compound & symmetry & functional & result \\
\hline
AuPd₂Fe & P4/mmm & DFT-r2SCAN & energy above the convex hull 0.0 meV/atom; E_coh per atom 4.23 eV per atom; N(E_F) 0.38 per eV per atom; bare Sommerfeld coefficient 3.64 mJ/(mol K²); ρ 12.8 g/cm3; formation energy E_f calculated with spin–orbit coupling (SOC) -0.159 eV per atom \\
Ca4YPd5 & P4/mmm & DFT-r2SCAN & energy above the convex hull 3 meV/atom; E_coh per atom 4.02 eV per atom; N(E_F) 0.35 per eV per atom; bare Sommerfeld coefficient 8.3 mJ/(mol K²); ρ 6.01 g/cm3 \\
Hf2CoPt9 & P4/mmm & DFT-r2SCAN & energy above the convex hull 3 meV/atom; E_coh per atom 6.52 eV per atom; N(E_F) 0.54 per eV per atom; bare Sommerfeld coefficient 15.4 mJ/(mol K²); ρ 19.28 g/cm3; formation energy E_f calculated with spin–orbit coupling (SOC) -0.785 eV per atom \\
kappa-phase Mo₄Zr₉O₃ & - & DFT-r2SCAN & energy above the convex hull 0.0 meV/atom; E_coh per atom 6.32 eV per atom; N(E_F) 0.62 per eV per atom; bare Sommerfeld coefficient 23.4 mJ/(mol K²); ρ 7.55 g/cm3 \\